1. Ag2 B1 In1 Se4 in I-4, no. 82: r²SCAN, harmonic, at constant volume harmonic heat capacity C<sub>V</sub> at 298 K (r2SCAN) 182.4 J/(mol K)
2. intermetallic Er<sub>3</sub>Ni<sub>2</sub>Ga<sub>4</sub> in P-6, no. 174: r²SCAN, harmonic, at constant volume harmonic heat capacity C<sub>V</sub> at 298 K (r2SCAN) 216.0 J/(mol K)
3. intermetallic Ca<sub>3</sub>Ga<sub>4</sub> in Immm, no. 71: r²SCAN, harmonic, at constant volume harmonic heat capacity C<sub>V</sub> at 298 K (r2SCAN) 168.0 J/(mol K)
4. LiLa3SnTe3 in P21/m, element: Li: r²SCAN, harmonic, at constant volume harmonic heat capacity C<sub>V</sub> at 298 K (r2SCAN) 195.2 J/(mol K)
5. praseodymium silicide (Pr<sub>5</sub>Si<sub>4</sub>) in P4<sub>1</sub>2<sub>1</sub>2, no. 92: r²SCAN, harmonic, at constant volume harmonic heat capacity C<sub>V</sub> at 298 K (r2SCAN) 212.4 J/(mol K)
6. calcium hafnium oxide (CaHf<sub>5</sub>O<sub>11</sub>) in Cmcm, no. 63: r²SCAN, harmonic, at constant volume harmonic heat capacity C<sub>V</sub> at 298 K (r2SCAN) 330 J/(mol K)
7. Br2 H1 La1 in P6<sub>3</sub>/mmc, no. 194: r²SCAN+rVV10, harmonic, at constant volume harmonic heat capacity C<sub>V</sub> at 298 K (r2SCAN) 78.8 J/(mol K)
8. rubidium nickel nitride (RbNiN<sub>2</sub>) in P4/mmm, no. 123: r²SCAN, harmonic, at constant volume harmonic heat capacity C<sub>V</sub> at 298 K (r2SCAN) 78.0 J/(mol K)
9. orthorhombic CaHfO<sub>3</sub> in Pnma, no. 62: r²SCAN, harmonic, at constant volume harmonic heat capacity C<sub>V</sub> at 298 K (r2SCAN) 99.5 J/(mol K)
10. intermetallic LuZn<sub>11</sub> in Pm-3m, no. 221: r²SCAN, harmonic, at constant volume harmonic heat capacity C<sub>V</sub> at 298 K (r2SCAN) 287 J/(mol K)
11. Y5Ge3 in P63/mcm: r²SCAN, harmonic, at constant volume harmonic heat capacity C<sub>V</sub> at 298 K (r2SCAN) 192.0 J/(mol K)
12. 4H hexagonal Ag: r²SCAN, harmonic, at constant volume harmonic heat capacity C<sub>V</sub> at 298 K (r2SCAN) 24.4 J/(mol K); vs experiment: Ag (fcc, Fm-3m): heat capacity 25.2 J/(mol K) (293 K)